With DFT-r2SCAN, we obtain for GaMg₂AgS₄ (space group I4̄2m) a highest phonon frequency of 410 cm-1, a highest longitudinal phonon frequency at gamma of 410 cm-1, a mean phonon frequency of 222 cm-1, a Debye temperature of the mean phonon frequency of 426 K, a widest phonon gap of 0 cm-1 and a zero point energy of 41.3 meV/atom.